Simulation summary

MgSc₂ZrO₆ (R3)
functional: DFT (r2SCAN)
conventional cell volume (hexagonal axes): 350.9 Å³
number of formula units Z: 3

rock-salt ZnO (Fm-3m)
functional: DFT-PBEsol
conventional cell volume: 78.08 Å³
number of atoms in the cell: 8